Calculated properties

r2SCAN+rVV10 gives amorphous (HfO₂)₀.₅₅(ZrO₂)₀.₄₅ (remark: a learned potential made the glass) a harmonic heat capacity (500 K) of 0.391 J/(g K) and a harmonic heat capacity (600 K) of 0.403 J/(g K).
r2SCAN predicts that NbVMn₂ intermetallic (Pmma, No. 51) has an energy of formation of -0.04 eV per atom.
r2SCAN predicts that nickel aluminum silicide (Ni₂AlSi) (P2₁, No. 4) has a net moment of 0.00 μB per atom.
r2SCAN+rVV10 gives amorphous (La₂O₃)₀.₅(Nb₂O₅)₀.₃₇(Ta₂O₅)₀.₁₃ (remark: a learned potential made the glass) a harmonic heat capacity (500 K) of 0.424 J/(g K) and a harmonic heat capacity (600 K) of 0.436 J/(g K).